DFT results

1. CaLaAu [I4mm]: r²SCAN cell volume V (Z = 2) 186.4 Å³
2. Tl3AsSe2S [Cm]: r²SCAN unit cell volume (Z = 2) 411.8 Å³